Crystal, Space group, Functional, Fe atomic magnetic moment μ(Fe) [μB], Rh atomic magnetic moment μ(Rh) [μB]
Fe2RhPt6, "C2/m, #12", r2SCAN, 3.47, 0.99